Simulation summary

Formula & Space group & System & Method & Remark & Photodiode electron mobility μn [cm²/Vs] & μp in the photodiode [cm²/Vs] \\
\hline
orthorhombic calcium tin oxide Ca2SnO4 & Pbam, no. 55 & wavelength: 193, thickness: 2000, diameter: 50, bias: 3, gap: HSE06, bands: semilocal, shift: 1.24 & AMSET (on r2SCAN's bands) & with an input set by hand & 99.6 & 3.7 \\